| compound | symmetry | method | specific heat capacity at constant volume cV (T = 298 K) [J/g·K] |
|---|---|---|---|
| KNaEuNbO5 | P4/nmm | r²SCAN | 0.470 |